Q: What does r2SCAN give for Hf3Ni2Ge3 (Cmcm)?
A: The magnetic moment is 0.00 μB/formula unit.